DFT results

elpasolite CoCs₂F₆K | DFT-r2SCAN | total magnetic moment per formula unit: 0.00 μB